Within r²SCAN+rVV10, rhombohedral ZnSnAs2 in R3m is found to have a ⟨q_Bader⟩(Zn) of 0.56 e, a ⟨q_Bader⟩(Sn) of 0.78 e and a ⟨q_Bader⟩(As) of -0.67 e.

Within r²SCAN+rVV10, monoclinic PdPtBi4 in P2_1/c is found to have a ⟨q_Bader⟩(Pd) of -0.52 e, a ⟨q_Bader⟩(Pt) of -0.86 e and a ⟨q_Bader⟩(Bi) of 0.34 e.